Computed values

Pt2GaSn (space group P-6m2) was studied in DFT-r2SCAN, where its resistivity–mean free path product along the worst axis equals 16.0 ×10⁻¹⁶ Ω m².
AlCrSe$_{3}$ (space group Cmc2$_{1}$, orthorhombic) was studied in r²SCAN+rVV10, where its magnetic moment equals 0.60 Bohr magnetons per atom.
Within PET-MAD-S 1.6 (machine-learned potential), Ba$_{2}$Cd$_{2}$Au$_{4}$ZnCu (space group C222, orthorhombic) (on the lattice of Ba2Cd2Au4ZnAg) is found to have a lowest zone-centre optic mode frequency (negative when imaginary) of 29.46 1/cm.
Within rev-vdW-DF2, C$_{10}$H$_{16}$N$_{2}$O$_{8}$Pd (space group P1, triclinic) is found to have a calculated minimum direct energy gap of 2.453 eV.
Within r²SCAN + SOC, Zr$_{8}$Fe$_{3}$Cu (space group C222, orthorhombic) is found to have a MAE/V of 0.034 MJ/m³, a MCA energy of 0.016 meV per magnetic atom and a μ₀M_spin of 0.22 T.
Within DFT-r2SCAN, CuMgScSe$_{3}$ (space group Cmcm, orthorhombic) is found to have an average QTAIM charge of Cu of 0.27 e, an average QTAIM charge of Mg of 1.70 e, an average QTAIM charge of Sc of 1.78 e and an average QTAIM charge of Se of -1.25 e.
Within DFT-r2SCAN, the (110) surface plane of AuSc$_{3}$O$_{6}$ (space group P$\bar{1}$, triclinic) is found to have a surface energy σ of 0.85 J m-2.
Within r²SCAN+rVV10, 1T-MoS$_{2}$ (space group P$\bar{3}$m1, trigonal) (remark: has imaginary modes) is found to have a softest phonon mode frequency (negative if unstable) of -260 1/cm and a phonon cutoff frequency of 409 1/cm.